Simulation summary

r2SCAN+rVV10 predicts that C9H14CdN3NaO10 [P-1] has an elastic modulus c45 of 2.0 GPa, an elastic modulus c46 of 1.1 GPa and an elastic modulus c56 of 6.0 GPa. r²SCAN gives Y4AuAl12 [Im-3m] a density of states at the Fermi level of 0.31 per eV per atom.